Calculations on the C1 Ga3 Ta2 Zr3(112) surface (Cmcm) with r²SCAN yield a surface energy per unit area of 1.94 J m-2.

With r2SCAN+rVV10, we obtain for the Er3 Ni1 Rh1 Si4(30-32) surface (P-6) (spin polarization neglected) a surface energy per unit area of 1.73 J m-2.

Calculations on the B4 Tb1 Zr1(10-12) surface (P6/mmm) with r²SCAN yield a surface energy per unit area of 2.37 J m-2.

With r2SCAN+rVV10, we obtain for the Rb2 S7 Sb4(100) surface (P21/c) a surface energy per unit area of 0.28 J m-2.

Calculations on the Au4 Sr1 Zn1(11-21) surface (P-6m2) with r²SCAN yield a surface energy per unit area of 0.77 J m-2.

Calculations on the As1 Ta2(010) surface (Pnnm) (Ta termination above TaAs) with r²SCAN yield a surface energy per unit area of 1.99 J m-2.

Calculations on the Hf1 O5 Y2(001) surface (Cmcm) (Y termination above O) with r²SCAN yield a surface energy per unit area of 1.44 J m-2.

Calculations on the Hf1 Nb3 Tc1 Ti1(001) surface (P4mm) with GGA-PBEsol yield a surface energy per unit area of 2.01 J m-2.

Calculations on the Lu2MgS4 thiospinel(310) surface with r2SCAN+rVV10 yield a surface energy per unit area of 0.97 J m-2.

Calculations on the Cu8 Y1(0001) surface (R-3m) with r²SCAN yield a surface energy per unit area of 1.32 J m-2.

Calculations on the Ruddlesden-Popper Ba2ZrO4(100) surface (d_slab = 10.4 Å) with PET-OMAD-S (machine-learned potential) yield a surface energy per unit area of 0.93 J m-2.

Calculations on the Nb1 O6 Ta2(101) surface (P42/mnm) (d_slab = 8.6 Å) with LDA (remark: doubtful: it includes the strain energy of another functional's geometry) yield a surface energy per unit area of 2.01 J m-2.